First-principles data

Within DFT (r2SCAN), B19 MoRh (space group Pmma, orthorhombic) is found to have a lowest optical phonon frequency at Γ (imaginary shown as negative) of 43.35 cm^-1, an isotropically averaged linear thermal expansion coefficient (TEC) at 300 K of 7.271 ×10⁻⁶ K⁻¹, a Grüneisen coefficient at a temperature of 300 K of 2.290, a heat capacity at 300 K under constant pressure of 48.68 J/(mol K) and an absolute entropy at 298.15 K of 62.34 J/(mol K).
Within DFT (r2SCAN), Y5AsS4 (space group Immm) is found to have a convex hull distance ΔE_hull of 3 meV/atom, an atomisation energy per atom of 5.72 eV/atom, a DOS at the Fermi level of 0.41 per eV per atom, a band-structure Sommerfeld coefficient γ_band of 9.8 mJ/(mol K²) and a calculated density of 4.93 g/cm³.
UCo₂Ge₂ (space group I4/mmm, tetragonal) was studied in DFT (r2SCAN), where its convex hull distance ΔE_hull equals 0.0 meV/atom, its atomisation energy per atom equals 4.94 eV/atom, its DOS at the Fermi level equals 0.49 per eV per atom, its band-structure Sommerfeld coefficient γ_band equals 5.80 mJ/(mol K²), its calculated density equals 10.39 g/cm³ and its spin-orbit-corrected formation energy per atom equals -0.411 eV/atom. When UCo2Ge2 (I4/mmm) is measured, the Sommerfeld coefficient is 34 mJ/(mol K²) (LT, ThCr2Si2 type).
Ti₆WFe₅ (space group Immm, orthorhombic) was studied in DFT (r2SCAN), where its convex hull distance ΔE_hull equals 78 meV/atom, its atomisation energy per atom equals 5.07 eV/atom, its DOS at the Fermi level equals 0.73 per eV per atom, its band-structure Sommerfeld coefficient γ_band equals 20.5 mJ/(mol K²), its calculated density equals 7.46 g/cm³ and its spin-orbit-corrected formation energy per atom equals -0.119 eV/atom.
La₂ScSi₂ (space group P4/mbm, tetragonal) was studied in DFT (r2SCAN), where its convex hull distance ΔE_hull equals 15 meV/atom, its atomisation energy per atom equals 4.99 eV/atom, its DOS at the Fermi level equals 0.59 per eV per atom, its band-structure Sommerfeld coefficient γ_band equals 7.00 mJ/(mol K²) and its calculated density equals 4.92 g/cm³.
dibarium silicide (Ba₂Si) (space group Fm3̄m, cubic) was studied in DFT (r2SCAN), where its Cv(50 K) equals 42.6 J/(mol K), its Cv(100 K) equals 61.8 J/(mol K), its Cv(200 K) equals 71.1 J/(mol K), its Cv(298 K) equals 72.9 J/(mol K), its Cv(600 K) equals 74.4 J/(mol K) and its Cv(1000 K) equals 74.7 J/(mol K).
Within DFT (r2SCAN), La₂Co₂Sn (space group C2/c, monoclinic) is found to have a convex hull distance ΔE_hull of 169 meV/atom, an atomisation energy per atom of 4.40 eV/atom, a DOS at the Fermi level of 0.64 per eV per atom, a band-structure Sommerfeld coefficient γ_band of 7.60 mJ/(mol K²), a calculated density of 7.42 g/cm³ and a spin-orbit-corrected formation energy per atom of -0.290 eV/atom.
The (10-10) surface of PdNi3 (space group R-3m) (3.7 Å film) was studied in PBEsol+DMFT, where its γ equals 184.76 mJ/(mol K²).
Within DFT (r2SCAN), BaNiSn (space group Pnma, orthorhombic) is found to have a convex hull distance ΔE_hull of 79 meV/atom, an atomisation energy per atom of 3.80 eV/atom, a DOS at the Fermi level of 0.66 per eV per atom, a band-structure Sommerfeld coefficient γ_band of 4.68 mJ/(mol K²), a calculated density of 6.14 g/cm³ and a spin-orbit-corrected formation energy per atom of -0.488 eV/atom.
Within r2SCAN+rVV10, amorphous zirconium hafnium oxide (Zr₀.₅₃Hf₀.₄₇O₂) (remark: a learned potential made the glass) is found to have a S_vib at T = 300 K of 2.35 k_B per atom and an energy of zero-point motion of 67.9 meV/atom.
Ag₃Te₂Se (space group Immm, orthorhombic) was studied in DFT (r2SCAN), where its convex hull distance ΔE_hull equals 63 meV/atom, its atomisation energy per atom equals 2.64 eV/atom, its DOS at the Fermi level equals 0.54 per eV per atom, its band-structure Sommerfeld coefficient γ_band equals 7.68 mJ/(mol K²), its calculated density equals 7.81 g/cm³ and its spin-orbit-corrected formation energy per atom equals -0.031 eV/atom.
Within PBEsol+DMFT, Zr6FeCo5 (space group Cmmm) is found to have a γ of 62.41 mJ/(mol K²).
CaPd4In2Al (space group R-3m) was studied in DFT (r2SCAN), where its convex hull distance ΔE_hull equals 55 meV/atom, its atomisation energy per atom equals 4.07 eV/atom, its DOS at the Fermi level equals 0.32 per eV per atom, its band-structure Sommerfeld coefficient γ_band equals 6.00 mJ/(mol K²) and its calculated density equals 8.32 g/cm³.
ZrTaTi₂ (space group Fm3̄m, cubic) was studied in PBEsol+DMFT, where its γ equals 22.776 mJ/(mol K²).
Within PBEsol+DMFT, HfCo2In (space group Immm) is found to have a γ of 30.520 mJ/(mol K²).
InAl₂P₂As (space group Cm, monoclinic) was studied in DFT (r2SCAN), where its lowest optical phonon frequency at Γ (imaginary shown as negative) equals 84.99 cm^-1, its isotropically averaged linear thermal expansion coefficient (TEC) at 300 K equals 3.811 ×10⁻⁶ K⁻¹, its Grüneisen coefficient at a temperature of 300 K equals 0.572, its heat capacity at 300 K under constant pressure equals 130.08 J/(mol K) and its absolute entropy at 298.15 K equals 158.16 J/(mol K).
Within DFT (r2SCAN), Zr2Co3Ge (space group R-3m) is found to have a convex hull distance ΔE_hull of 119 meV/atom, an atomisation energy per atom of 5.26 eV/atom, a DOS at the Fermi level of 0.62 per eV per atom, a band-structure Sommerfeld coefficient γ_band of 8.76 mJ/(mol K²) and a calculated density of 8.52 g/cm³.
Ti5ZnBi2 (space group I4/mcm) was studied in DFT (r2SCAN), where its convex hull distance ΔE_hull equals 12 meV/atom, its atomisation energy per atom equals 3.92 eV/atom, its DOS at the Fermi level equals 0.63 per eV per atom, its band-structure Sommerfeld coefficient γ_band equals 11.92 mJ/(mol K²), its calculated density equals 8.07 g/cm³ and its spin-orbit-corrected formation energy per atom equals -0.212 eV/atom.
Within r2SCAN+rVV10, Ba₂CuAl (space group R3m, rhombohedral) is found to have a convex hull distance ΔE_hull of 77 meV/atom, an atomisation energy per atom of 3.18 eV/atom, a DOS at the Fermi level of 0.66 per eV per atom, a band-structure Sommerfeld coefficient γ_band of 6.24 mJ/(mol K²) and a calculated density of 3.95 g/cm³.
URu₂Al₁₀ (space group Cmcm, orthorhombic) was studied in DFT (r2SCAN), where its convex hull distance ΔE_hull equals 0.0 meV/atom, its atomisation energy per atom equals 4.65 eV/atom, its DOS at the Fermi level equals 0.36 per eV per atom, its band-structure Sommerfeld coefficient γ_band equals 11.0 mJ/(mol K²), its calculated density equals 5.63 g/cm³ and its spin-orbit-corrected formation energy per atom equals -0.494 eV/atom. In experiments on it, the Sommerfeld coefficient is 22 mJ/(mol K²) (YbFe2Al10 type, single crystal, approximate, specific heat).
Within DFT (r2SCAN), Cu₁₀Sn₃ with 2/6 substitution of Sn atoms by Bi (remark: it fails the test of stability) is found to have an excess volume relative to the pure elements of -9.36 %, a formation energy (E_form) of 0.0860 eV/atom and a signed distance to the convex hull of competing phases (negative if stable) of 0.1020 eV/atom.
TaCrIrNi (space group Pmmm, orthorhombic) was studied in PBEsol+DMFT, where its γ equals 12.912 mJ/(mol K²).
Within PBEsol+DMFT, monoclinic tricobalt tetraselenide (Co3Se4) is found to have a γ of 25.130 mJ/(mol K²).
La2RuGe (space group P21/m) was studied in DFT (r2SCAN), where its convex hull distance ΔE_hull equals 97 meV/atom, its atomisation energy per atom equals 5.09 eV/atom, its DOS at the Fermi level equals 0.75 per eV per atom, its band-structure Sommerfeld coefficient γ_band equals 7.04 mJ/(mol K²) and its calculated density equals 7.32 g/cm³.